At the r²SCAN shifted to the HSE06 gap level, CaIrO3-type Al2O3 (Cmcm) shows a threshold energy for direct absorption of 1 per micrometer of 6.56 eV, a calculated absorption threshold measured from the band-gap energy of 0.06 eV, a threshold energy for direct absorption of 10 per micrometer of 8.05 eV, a coefficient of direct absorption for 589 nm light of 0.00 per μm and an ideal PCE at 0.5 μm absorber thickness (direct transitions only) of 0.0 %. At the r²SCAN+rVV10 shifted to the HSE06 gap level, Pb2InNpBr8 (P2/m) shows a threshold energy for direct absorption of 1 per micrometer of 3.37 eV, a calculated absorption threshold measured from the band-gap energy of 0.70 eV, a threshold energy for direct absorption of 10 per micrometer of 4.10 eV, a coefficient of direct absorption for 589 nm light of 0.00 per μm and an ideal PCE at 0.5 μm absorber thickness (direct transitions only) of 1.7 %.